Computed values

Hf4BO3 (No. 221) | revTPSS | unit-cell volume (Z = 1): 96.06 Å³ | volume per atom: 12.01 Å³
Heusler Mn2VGa (No. 225) | DFT (LDA) | cell volume (Z = 4): 182.2 Å³
Lu3Ir2Ge3 (No. 63) | DFT-PBE | unit cell volume: 621.1 Å³ | number of formula units Z: 4
Ti2Sn3S10 (P-3m1) | HSE06+D3(BJ) | unit cell volume: 305.0 Å³ | number of formula units Z: 1
caesium bromide (CsBr) (No. 194) | DFT-HSE06 | unit cell volume (4 atoms): 197.1 Å³ | volume per atom: 49.27 Å³
HfZrN2 (No. 5) | DFT-PBEsol | unit-cell volume (32 atoms): 370.1 Å³
K2AlInTe4 (No. 121) | DFT-PBE | cell volume (16 atoms): 562.2 Å³
Sr3Ag11 (Immm) | DFT-r2SCAN | unit cell volume: 635.3 Å³ | number of atoms in the cell: 28
LiBiBa6N2 (No. 187) | AM05 | volume of the conventional unit cell: 352.1 Å³ | number of atoms in the cell: 10
PdPtB (Pmn21) | DFT-PBEsol | unit cell volume (Z = 2): 76.06 Å³
Zr3SiO (No. 63) | DFT-r2SCAN | conventional cell volume: 330.0 Å³ | number of formula units Z: 4 | volume per atom: 16.50 Å³
Co2Al3 (C2/m) | EAM (force field) | cell volume: 143.4 Å³ | number of formula units Z: 2
KHg2Ga2 (No. 139) | DFT-PBE | volume of the conventional unit cell (10 atoms): 273.6 Å³ | volume per atom: 27.36 Å³
AuFeSe2 (R3m) | MACE-MPA-0 (machine-learned potential) | volume of the unit cell (hexagonal axes, 12 atoms): 287.3 Å³
C5H3Cl2HgI2P (No. 15) | rVV10 | conventional cell volume: 2318 Å³ | number of formula units Z: 8 | volume per atom: 20.69 Å³
arsenious oxide (As2O3) (No. 43) | r2SCAN+rVV10 | unit-cell volume (40 atoms): 663.2 Å³